When WPt₂Cu in #123 is calculated with EAM (force field), the volume of the unit cell (Z = 1) is 58.91 Å³.